Q: What does DFT (r2SCAN) give for ZnSn(SO$_4$)$_3$ (space group R3c, #161) (remark: has imaginary modes; without LO-TO splitting)?
A: The top zone-centre optical mode is 1364 cm^-1.

Task: estimate the DFT (PBEsol) result for ZrWO4 (space group I41/amd) (remark: without LO-TO splitting).
Answer: top zone-centre optical mode 612 cm^-1

Q: What does PET-MAD-S 1.6 (machine-learned potential) give for LiCuGa2Se4 (space group I-4) (remark: without LO-TO splitting)?
A: The top zone-centre optical mode is 359 cm^-1.

Q: What does DFT (PBEsol) give for Ga$_5$AlP$_4$Sb$_2$ (space group Pmm2, #25) (remark: without LO-TO splitting)?
A: The top zone-centre optical mode is 409 cm^-1.

Q: What does DFT (PBEsol) give for Cu2CdSnSe2Te2 (space group Fmm2) (remark: without LO-TO splitting)?
A: The top zone-centre optical mode is 204 cm^-1.

Q: What does HSE06+D3(BJ) give for C6H4S4 (space group P-1) (at 1 GPa) (remark: without LO-TO splitting)?
A: The top zone-centre optical mode is 3262 cm^-1.

Q: What does PET-OMat-S (machine-learned potential) give for Mg$_2$Cd$_2$SSe$_2$Te (space group Amm2, #38) (remark: without LO-TO splitting)?
A: The top zone-centre optical mode is 302 cm^-1.

Q: What does DFT (r2SCAN) give for Cu$_4$Si (space group I4/m, #87) (+2.25% uniaxial strain along [001], other dimensions held) (remark: without LO-TO splitting)?
A: The top zone-centre optical mode is 271 cm^-1.

Task: estimate the hybrid DFT (HSE06) result for Rb4SSe (space group P4/mmm) (+1% biaxial strain in the (001) plane, other dimensions held) (remark: without LO-TO splitting).
Answer: top zone-centre optical mode 150 cm^-1

Q: What does DFT (r2SCAN) give for Pb$_3$ZnSe$_3$Te (space group R3m, #160) (on the lattice of Pb3CdSe3Te) (remark: without LO-TO splitting)?
A: The top zone-centre optical mode is 149 cm^-1.

Q: What does PET-OMat-S (machine-learned potential) give for AuFe2WN (space group P4/mmm) (remark: not the ground state; without LO-TO splitting)?
A: The top zone-centre optical mode is 601 cm^-1.

Task: estimate the PET-OMat-S (machine-learned potential) result for CoCu$_7$ (space group P2/m, #10) (remark: without LO-TO splitting).
Answer: top zone-centre optical mode 260 cm^-1